Calculated properties

Compound & Symmetry & Theory & 5s-projected electron count per In site in the occupied bands & Occupied In 5s band center relative to the Fermi level [eV] & 5p-projected electron count per In site in the occupied bands & 4s-projected electron count per Ga site in the occupied bands & Occupied Ga 4s band center relative to the Fermi level [eV] & 4p-projected electron count per Ga site in the occupied bands \\
\hline
In2GaBi & P4/mmm & r²SCAN+rVV10 & 1.3 & -4.47 & 1.6 & 1.4 & -5.23 & 1.8 \\